Computed values

Q: What does r2SCAN+rVV10 give for GePN3 in C2/c, No. 15?
A: The volume of the unit cell is 368.0 Å³ and the number of atoms in the cell is 40.

Q: What does r²SCAN give for MgLaAuGe2 in I-4m2, No. 119?
A: The volume of the unit cell (10 atoms) is 211.6 Å³.

Q: What does PET-OMat-S (machine-learned potential) give for Hg4Te3S in P-43m?
A: The volume of the unit cell is 274.5 Å³ and the number of formula units Z is 1.

Q: What does r2SCAN+D3(BJ) give for C10H4Cl2N2S in P-1, No. 2?
A: The volume of the unit cell (38 atoms) is 475.7 Å³.

Q: What does PET-MAD-S 1.6 (machine-learned potential) give for Ag2ZnSnS4 in Pmn21?
A: The volume of the unit cell (16 atoms) is 368.3 Å³ and the volume per atom is 23.02 Å³.

Q: What does r2SCAN+rVV10 give for AgTe5 in Cmcm, No. 63?
A: The volume of the unit cell is 707.3 Å³ and the number of atoms in the cell is 24.

Task: estimate the r2SCAN+rVV10 result for Ni2CuIn in P4/mmm, No. 123.
Answer: volume of the unit cell 51.00 Å³, number of atoms in the cell 4 and volume per atom 12.75 Å³

Q: What does HSE06 give for Tl2Ti3Sn(PO4)6 in R3, No. 146?
A: The volume of the unit cell (hexagonal axes, Z = 3) is 1442 Å³.

Task: estimate the MACE-MPA-0 (machine-learned potential) result for YMo2Al4 in I4/mmm.
Answer: volume of the unit cell (Z = 2) 246.2 Å³

Q: What does r²SCAN give for ordered Hf0.5Zr0.5O2 in P2_1/c, No. 14?
A: The volume of the unit cell is 280.3 Å³ and the number of atoms in the cell is 24.

Task: estimate the LDA result for LiCrGe2O6 in P2_1/c, No. 14.
Answer: volume of the unit cell (Z = 4) 413.2 Å³

Task: estimate the LDA result for Sr2TiZrO6 in P4/mmm, No. 123.
Answer: volume of the unit cell 126.3 Å³, number of formula units Z 1 and volume per atom 12.63 Å³

Q: What does vdW-DF3-opt2 give for Nb2Mo3Al in R-3m?
A: The volume of the unit cell (hexagonal axes, 18 atoms) is 297.6 Å³ and the volume per atom is 16.54 Å³.

Task: estimate the MACE-MPA-0 (machine-learned potential) result for Ga3BNP3 in Cm, No. 8.
Answer: volume of the unit cell (16 atoms) 254.9 Å³

Q: What does LDA give for disilicon trioxide (Si2O3) in Cmcm, No. 63?
A: The volume of the unit cell is 200.6 Å³ and the number of formula units Z is 4.

Task: estimate the r2SCAN-L result for ZrTaNb in I4mm, No. 107.
Answer: volume of the unit cell (6 atoms) 119.0 Å³ and volume per atom 19.84 Å³

Q: What does GGA-PBEsol give for Ba2AlBiO6 in Fm-3m, No. 225?
A: The volume of the unit cell (40 atoms) is 532.3 Å³.

Task: estimate the GFN1-xTB (tight binding) result for 10H-carborundum in P3m1, No. 156.
Answer: volume of the unit cell 225.8 Å³ and number of formula units Z 10

Task: estimate the r2SCAN+rVV10 result for MgCoS2 in P21/m.
Answer: volume of the unit cell (72 atoms) 1187 Å³

Q: What does r²SCAN give for Co3FeGaSe6 in P6_3, No. 173?
A: The volume of the unit cell is 504.2 Å³ and the number of atoms in the cell is 22.

Q: What does SCAN give for ThCr2Si2-type LaPd2As2?
A: The volume of the unit cell (10 atoms) is 193.4 Å³.

Task: estimate the GGA-PBEsol result for Ru6AlSi in P4/mmm, No. 123.
Answer: volume of the unit cell 106.8 Å³ and number of atoms in the cell 8

Task: estimate the GGA-PBEsol result for Mg2CdZnO4 in C2/m, No. 12.
Answer: volume of the unit cell 499.9 Å³ and number of formula units Z 6

Task: estimate the HSE06 result for PtNiCuAl3 in Amm2, No. 38.
Answer: volume of the unit cell (Z = 2) 161.8 Å³